At the PBE0 level, Cu2InAlSSe3 in P1 shows a theoretical Eg of 2.3 eV.
According to r2SCAN, the H interstitial adjacent to Al at the Zn position in ZnTe in F-43m has a metastable (2+/1+) charge transition level above the VBM of 0.57 eV.
At the r2SCAN level, CsSc6Ir5PtAl2Te2 in P-4m2 shows a ΔEf of -1.2 eV per atom.
At the r2SCAN level, Mg migration by the interstitial mechanism in Si3N4 in P63/m (β-phase, charge +2) shows a ΔEm ([0 0 1] direction) of 0.10 eV.